ScMgCsSe2S [Cmcm, No. 63], (010) surface; band alignment in G0W0 (on r2SCAN's bands); surface G₀W₀ ionization energy (IE) of the lowest-energy facet: 4.39 eV; surface G0W0 electron affinity: 0.70 eV